According to PBEsol, BaRhCoAs2 in I-4m2 has a min. optical phonon freq. at Γ (imag. as negative) of 89.83 cm^-1.
At the r2SCAN level, SiO2 in Pna2_1 shows a min. optical phonon freq. at Γ (imag. as negative) of 101.5 cm^-1.
At the r2SCAN level, KSbSe2 in C2/c shows a min. optical phonon freq. at Γ (imag. as negative) of 40.57 cm^-1, an average κ_L at 300 K of 0.932 W/mK and a mean phonon thermal conductivity κ_ph at 300 K, excluding phonon-isotope scattering of 0.937 W/mK.
According to SOGGA11, Ca3PtO4 in I4/mmm has a min. optical phonon freq. at Γ (imag. as negative) of -168.2 cm^-1, a mean electronic dielectric constant ε_∞ of 5.091, a n_∞ (orientational average) of 2.256 and a double refraction (n_e − n_o) of -0.160.
At the PBEsol level, AgCuBr6 in R-3 shows a min. optical phonon freq. at Γ (imag. as negative) of 33.82 cm^-1.
At the PBEsol level, scheelite-type HfGeO4 (+1.2% (001) biaxial strain) shows a min. optical phonon freq. at Γ (imag. as negative) of 137.9 cm^-1, a mean electronic dielectric constant ε_∞ of 4.796, a n_∞ (orientational average) of 2.190 and a double refraction (n_e − n_o) of -0.075.
According to PBEsol, RuPt2Cd in P4/mmm has a min. optical phonon freq. at Γ (imag. as negative) of 80.12 cm^-1, a phonon-limited basal-plane resistivity at 300 K of 13.48 μΩ-cm, a c-axis electron-phonon resistivity at 300 K of 36.14 μΩ-cm, a dimensionless electron–phonon coupling λ_el-ph of 0.331 and an electronic mean free path ℓ at 300 K of 6.942 nm.
At the Hartree-Fock level, AgZn2GaSe4 in I-42m (uniaxial strain ∥ [110]: +1.2%) shows a min. optical phonon freq. at Γ (imag. as negative) of 56.72 cm^-1.
According to r2SCAN, LaMg6In2 in P4/mmm (in the SrMg6In2 lattice) has a min. optical phonon freq. at Γ (imag. as negative) of 59.05 cm^-1.
At the PBEsol level, TiPdGeSi in Pmn21 shows a min. optical phonon freq. at Γ (imag. as negative) of 105.9 cm^-1.
At the MACE-MPA-0 (machine-learned potential) level, CaCdOSe in P6_3mc shows a min. optical phonon freq. at Γ (imag. as negative) of 44.03 cm^-1.
According to PBEsol, ZrN in P-62m (+1.2% (0001) biaxial strain) has a min. optical phonon freq. at Γ (imag. as negative) of 137.8 cm^-1.
At the PBEsol level, NiPtF6 in R-3 (-1.5% (10-10) biaxial strain) shows a min. optical phonon freq. at Γ (imag. as negative) of 158.1 cm^-1.
According to PBEsol, KInSe2 in I-4m2 has a min. optical phonon freq. at Γ (imag. as negative) of 62.82 cm^-1.
According to PBEsol, Sc3GaAlN5 in I4mm has a min. optical phonon freq. at Γ (imag. as negative) of 92.21 cm^-1.
At the BEEF-vdW level, SrSiSO6 in P312 shows a min. optical phonon freq. at Γ (imag. as negative) of 130.5 cm^-1.
At the PBEsol level, cubic double perovskite Sr2AlTaO6 shows a min. optical phonon freq. at Γ (imag. as negative) of -44.98 cm^-1.
At the CHGNet 0.3.0+D3(BJ) (machine-learned potential) level, BaSnWO6 in P312 shows a min. optical phonon freq. at Γ (imag. as negative) of 84.06 cm^-1.
At the HSE06 level, TaMn2 in I4/mmm shows a min. optical phonon freq. at Γ (imag. as negative) of 177.8 cm^-1.
At the MACE-MPA-0 (machine-learned potential) level, tetragonal zircon BiVO4 in I41/amd shows a min. optical phonon freq. at Γ (imag. as negative) of 73.02 cm^-1.
According to PBEsol, In3SbTe2 in Immm (at 0.5 GPa) has a min. optical phonon freq. at Γ (imag. as negative) of 42.55 cm^-1.
According to PBEsol, Zr2Co2Cu in Immm has a min. optical phonon freq. at Γ (imag. as negative) of 130.6 cm^-1.
According to r2SCAN, BaCu2Sn2 in C2/m has a min. optical phonon freq. at Γ (imag. as negative) of 77.59 cm^-1.
According to HSE06, V5Ru in Cmmm has a min. optical phonon freq. at Γ (imag. as negative) of 196.7 cm^-1.
At the PBE0-1/3 level, NiZrF6 in Fm-3m (+0.75% (001) biaxial strain) shows a min. optical phonon freq. at Γ (imag. as negative) of 39.10 cm^-1.
At the r2SCAN level, Pb5SnS5Se in P3m1 (+3.6% biaxial strain in (0001), no Poisson relaxation) shows a min. optical phonon freq. at Γ (imag. as negative) of -58.60 cm^-1.
At the PBEsol level, Eu2CdBi2 in Cmc21 shows a min. optical phonon freq. at Γ (imag. as negative) of 32.47 cm^-1.
According to PBEsol, Mg2GeSe4 in Fd-3m has a min. optical phonon freq. at Γ (imag. as negative) of 51.50 cm^-1.
According to PET-MAD-S 1.6 (machine-learned potential), HgRh2O4 in Fd-3m has a min. optical phonon freq. at Γ (imag. as negative) of 69.16 cm^-1, an average κ_L at 300 K of 5.577 W/mK and a mean phonon thermal conductivity κ_ph at 300 K, excluding phonon-isotope scattering of 5.584 W/mK.
At the HSE06 level, HfSnS2 in R-3m shows a min. optical phonon freq. at Γ (imag. as negative) of 32.74 cm^-1.
According to PET-MAD-S 1.6 (machine-learned potential), In3GaP3As in Cm (-2.4% (001) biaxial strain) has a min. optical phonon freq. at Γ (imag. as negative) of 48.84 cm^-1.
According to HSE06, VCr3B2 in Fmm2 (uniaxial strain ∥ [001]: +0.8%) has a min. optical phonon freq. at Γ (imag. as negative) of -150.5 cm^-1.